| Formula | Space group | Case | Theory | 50% thermal conductivity accumulation frequency [cm⁻¹] | 90% thermal conductivity accumulation frequency [cm⁻¹] |
|---|---|---|---|---|---|
| HfMgN2 | I41/amd, no. 141 | calculated at 600 K | r2SCAN | 62 | 333 |
| RbV5S8 | Cm | at 300 K | r2SCAN | 54 | 140 |
| kyawthuite (BiSbO4) | - | calculated at 600 K | r2SCAN | 56 | 248 |
| SnCaS2 | P21/m, no. 11 | calculated at 300 K | r²SCAN+rVV10 | 84 | 213 |
| Sr3P2 | I-42d, no. 122 | calculated at 600 K | r²SCAN+rVV10 | 34 | 69 |
| IrSn3S8 | C2/m, no. 12 | calculated at 300 K | r²SCAN+rVV10 | 49 | 108 |
| Ca2BrClF2 | P4mm, no. 99 | calculated at 600 K | r²SCAN+rVV10 | 74 | 251 |
| α-SnO | P4/nmm, no. 129 | calculated at 300 K | r²SCAN+rVV10 | 57 | 281 |
| Sr3Ge2P4 | P21/c | at 600 K | r²SCAN+rVV10 | 46 | 85 |
| Ca2(C2O4)Cl2·2H2O | C2/m | at 300 K | r2SCAN | 69 | 158 |
| Co4ZnO8 | C2/m, no. 12 | calculated at 600 K | r²SCAN+U | 176 | 377 |
| YKP4O12 | C2/c, no. 15 | calculated at 600 K | r2SCAN | 74 | 734 |